Calculated properties

- Sr3CeTh2As6 [C2/m]: r2SCAN+rVV10 shifted to the HSE06 gap refractive index at long wavelengths 3.35, electronic permittivity 11.2, refractive index at 589 nm 3.13, birefringence at long wavelengths 0.321, birefringence at 589 nm 0.133, onset of direct absorption at 1 per μm 1.44 eV
- trigonal Ta2WNb2C5 [P3m1, trigonal]: PET-OMat-S (machine-learned potential) bulk modulus 292 GPa
- tetragonal CaSn2Sb [P4/mmm, tetragonal]: r²SCAN lowest optical phonon at the zone centre (negative if imaginary) 30.71 cm⁻¹
- monoclinic ordered Ta0.5Nb0.5O2 [C2/m, monoclinic]: HSE06 calculated band gap 0.9 eV